{"formula": "bismuth scandium gallium oxide Bi2ScGaO6", "sg": "#146", "xc": "HSE06", "density [g/cm³]": 8.01, "energy above competing phases [meV/atom]": 58}
{"formula": "rock salt MgS", "xc": "r2SCAN+rVV10", "density-of-states mass of the electrons [mₑ]": 0.77, "electron mass in the lightest direction [mₑ]": 0.36, "electron mass in the heaviest direction [mₑ]": 0.36, "electrons' distance to the next band at their edge [eV]": 1.39, "density-of-states mass of the holes [mₑ]": 3.57, "hole mass in the lightest direction [mₑ]": 1.00}
{"formula": "calcium palladium germanide Ca5Pd6Ge6", "sg": "#229", "xc": "a learned potential, quasi-harmonic to first order, on a structure that the potential relaxed and DFT didn't", "mean linear thermal expansion at 300 K by a learned potential [10⁻⁶/K]": 13.1, "mean linear thermal expansion from 300 to 1000 K by a learned potential [10⁻⁶/K]": 13.5, "mean Grüneisen parameter at 300 K by a learned potential": 1.57, "thermal pressure coefficient at 300 K by a learned potential [MPa/K]": 3.16, "thermal expansion along a at 300 K by a learned potential [10⁻⁶/K]": 13.1, "thermal expansion along b at 300 K by a learned potential [10⁻⁶/K]": 13.1}
{"formula": "Mg3ZnSe4", "sg": "Cm", "xc": "PBE+D3", "electron effective mass [electron masses]": 0.17}
{"formula": "nickel telluride NiTe", "sg": "#166", "xc": "r2SCAN+rVV10", "highest plasma frequency of any direction [eV]": 5.29, "mean plasma frequency within the layers [eV]": 5.29}
{"formula": "Ba2MgZnS4", "sg": "Cm", "xc": "an optimally tuned hybrid (PBE-based)", "tuned share of exact exchange at short range [%]": 30.7, "spread of the Wannier function that it's tuned on [Å²]": 2.40}
{"formula": "cubic TiC", "case": "+1.6% biaxial strain in the (001) plane", "xc": "r2SCAN", "density of states within about 0.2 eV of the Fermi level [states/eV per atom]": 0.131, "Drude plasma energy (mean over directions) [eV]": 3.743, "Drude plasma energy (in the basal plane) [eV]": 3.730, "Drude plasma energy (along c) [eV]": 3.769, "resistivity times mean free path, ρλ (mean over directions) [10⁻¹⁶ Ω m²]": 24.08, "resistivity times mean free path, ρλ (in the basal plane) [10⁻¹⁶ Ω m²]": 24.52}
{"formula": "Sn3Te2Br2", "sg": "#166", "xc": "DD-r2SCANH with spin-orbit coupling", "excess of the least direct gap over the band gap by DD-r2SCANH [eV]": 0.00}
{"formula": "RhF3", "sg": "R-3c", "xc": "r2SCAN, from the elastic constants", "longitudinal sound speed of a polycrystal [km/s]": 4.62, "shear sound speed of a polycrystal [km/s]": 2.65, "Debye temperature from the elastic constants [K]": 365}
{"formula": "BaCu5ZnP2", "sg": "P4/mmm", "xc": "r2SCAN", "highest vibration at Γ, without the longitudinal shift [cm⁻¹]": 325, "lowest optical vibration [cm⁻¹]": 60, "frequency of Ba in step with its own copies [cm⁻¹]": 77}
{"formula": "SnGe2O6", "sg": "#21", "case": "on the lattice of SnSi2O6", "xc": "r2SCAN", "calculated smallest direct gap [eV]": 3.507}
{"formula": "Mo3Ir", "sg": "P-6m2", "xc": "PBEsol", "resistivity times mean free path, ρλ (in the basal plane) [10⁻¹⁶ Ω m²]": 6.199, "resistivity times mean free path, ρλ (along c) [10⁻¹⁶ Ω m²]": 8.685}
{"formula": "ordered ZnS0.5Te0.5", "sg": "#115", "case": "+2.4% biaxial strain in the (001) plane", "xc": "optB86b-vdW", "hole mass (harmonic mean over directions) [m_e]": 0.237}
{"formula": "chalcopyrite AlCuS2", "sg": "#122", "case": "on the lattice of CuGaS2", "xc": "PBEsol", "elastic constant C33 [GPa]": 118.1, "elastic constant C44 [GPa]": 49.80, "Poisson's ratio (Hill average)": 0.318, "longitudinal speed of sound in a polycrystal [km/s]": 6.206, "transverse speed of sound in a polycrystal [km/s]": 3.209, "elastic Debye temperature [K]": 406.0}
{"formula": "ordered Na0.75Li0.25Br", "sg": "#221", "xc": "PBEsol", "transverse speed of sound in a polycrystal [km/s]": 1.993, "elastic Debye temperature [K]": 226.2}
{"formula": "Cu2AgSn intermetallic", "sg": "#187", "xc": "PET-OMat-S (machine-learned potential)", "elastic constant C44 [GPa]": 26.50, "Poisson's ratio (Hill average)": 0.420}
{"formula": "B6P", "sg": "#166", "xc": "r2SCAN+rVV10", "magnetic moment [μB per atom]": 0.0}
{"formula": "lepidocrocite-type VO2H", "sg": "#36", "measured": "VO2H (montroseite, Pnma): density = 4 g/cm³", "xc": "r2SCAN+U+rVV10", "density [g/cm³]": 3.78, "energy above competing phases [meV/atom]": 16}
{"formula": "LiGa", "sg": "Fd-3m", "case": "-3% biaxial strain in the (001) plane, other dimensions held", "xc": "vdW-DF2", "mean Fermi velocity [10⁵ m/s]": 7.819, "energy relative to the unstrained cell [meV/atom]": 6.084, "mean in-plane stress, positive in tension [GPa]": -2.211}
{"formula": "hafnium tungsten aluminum carbide Hf3WAl2C2", "sg": "#156", "xc": "r2SCAN", "lowest optical phonon at the zone centre (negative if imaginary) [cm⁻¹]": 58.47}
{"formula": "ThSiTe", "sg": "P4/nmm", "xc": "r2SCAN+rVV10, for the best-conducting or the mean polarisation", "energy of the lowest plasmon for the best-conducting or the mean polarisation [eV]": 16.44}
{"formula": "cesium palladium platinum selenide CsPdPtSe3", "sg": "#12", "case": "gap: own, wavelength: 589, thickness: 500", "xc": "r2SCAN+rVV10 with independent particles and r2SCAN+rVV10's gap, where absorption reaches 1 per μm", "photon energy at which absorption reaches 1 per μm [eV]": 1.36}
{"formula": "HfTi3CN3", "sg": "#123", "case": "sulfur-for-nitrogen substitution (SN) (next to 6 Ti), 1 in 12", "xc": "PET-MAD-S 1.6 (machine-learned potential)", "substitution energy [eV]": 1.4}
{"formula": "ScGaF6", "sg": "R-3", "xc": "r2SCAN", "density [g/cm³]": 3.55, "energy above competing phases [meV/atom]": -6, "cohesive energy [eV/atom]": 5.10}
{"formula": "As8S9Cl2", "sg": "#1", "xc": "r2SCAN+D4", "volume [Å³ per atom]": 27}
{"formula": "HfIrBe intermetallic", "sg": "#189", "xc": "r2SCAN", "density [g/cm³]": 13.96, "energy above competing phases [meV/atom]": 229, "cohesive energy [eV/atom]": 6.42, "states at Fermi level [per eV per atom]": 0.67}
{"formula": "rhodium palladium selenide RhPd7Se", "sg": "#38", "xc": "PBE", "formation energy [eV per atom]": 0.0}
{"formula": "titanium nickel arsenide TiNiAs", "sg": "#189", "xc": "r2SCAN+rVV10", "formation energy [eV per atom]": -0.8}
{"formula": "cesium iodide CsI", "sg": "#225", "xc": "HSE06", "magnetic moment [μB per atom]": 0.0}
{"formula": "MnAl2", "sg": "I4/mmm", "case": "no spin", "xc": "r2SCAN", "volume [Å³ per atom]": 13}
{"formula": "LiIrGa2 intermetallic", "sg": "#225", "xc": "PET-OMAD-S (machine-learned potential)", "bulk modulus [GPa]": 128}
{"formula": "RbKS3", "sg": "Cmc21", "case": "(100) surface, 7.4 Å film", "xc": "SCAN", "remark": "doubtful: it includes the strain energy of another functional's geometry", "surface energy [J/m²]": 0.3}